Computed values

* zinc telluride (P63mc), under uniaxial strain of +0.5% in the [0001] direction: LDA strain energy 0.167 meV per atom, uniaxial normal stress (compression negative) 0.386 GPa
* titanium (P6/mmm), under uniaxial strain of -1% in the [1-100] direction: EAM (force field) strain energy 0.703 meV per atom, uniaxial normal stress (compression negative) -1.259 GPa
* ordered AlAs0.5Sb0.5 (P-4m2), under uniaxial strain of -2.4% in the [001] direction: PET-OMat-S (machine-learned potential) strain energy 2.935 meV per atom, uniaxial normal stress (compression negative) -1.391 GPa
* zincblende boron phosphide, -4.5% biaxial strain parallel to (111), zero out-of-plane strain: PET-MAD-S 1.6 (machine-learned potential) strain energy 75.69 meV per atom, ⟨σ∥⟩ (tension positive) -25.36 GPa
* CoNi3Al4 (Im-3m), +1% biaxial strain parallel to (001), zero out-of-plane strain: MEAM (force field) strain energy 2.228 meV per atom, ⟨σ∥⟩ (tension positive) 2.921 GPa
* zinc oxide, -1.6% biaxial strain parallel to (0001): PBE strain energy 4.392 meV per atom, ⟨σ∥⟩ (tension positive) -3.462 GPa
* AlB2-type titanium diboride, +2% biaxial strain parallel to (0001), zero out-of-plane strain: PET-OMat-S (machine-learned potential) strain energy 14.69 meV per atom, ⟨σ∥⟩ (tension positive) 13.21 GPa
* γ-titanium aluminide, -3% biaxial strain parallel to (001): optB88-vdW (remark: doubtful) strain energy 15.34 meV per atom
* lithium calcium germanate (I-42m), +4.5% biaxial strain parallel to (001): rigid-ion Morse (force field) strain energy 25.37 meV per atom, ⟨σ∥⟩ (tension positive) 7.638 GPa
* ordered CdS0.5Te0.5 (P-4m2), +1.5% biaxial strain parallel to (001): PET-OMat-S (machine-learned potential) strain energy 1.921 meV per atom, ⟨σ∥⟩ (tension positive) 0.647 GPa
* gallium nitride, -1.5% biaxial strain parallel to (0001): GFN1-xTB (tight binding) strain energy 4.026 meV per atom, ⟨σ∥⟩ (tension positive) -3.369 GPa
* Ga2AlAs3 (P3m1), +2.4% biaxial strain parallel to (0001), zero out-of-plane strain: PBEsol strain energy 13.61 meV per atom, ⟨σ∥⟩ (tension positive) 3.791 GPa
* ZnHgSSe (R3m), -0.5% biaxial strain in the (0001) plane: PBEsol strain energy 0.526 meV per atom, ⟨σ∥⟩ (tension positive) -0.531 GPa
* HfSiC2 (R3m), -2.4% biaxial strain parallel to (0001): SCAN strain energy 17.51 meV per atom, ⟨σ∥⟩ (tension positive) -9.233 GPa
* hexagonal diamond silicon, +2% biaxial strain parallel to (0001): SCAN strain energy 11.94 meV per atom, ⟨σ∥⟩ (tension positive) 4.706 GPa
* aluminum arsenide, +4.5% strain along [001], no Poisson relaxation: PBE strain energy 15.04 meV per atom, uniaxial normal stress (compression negative) 4.489 GPa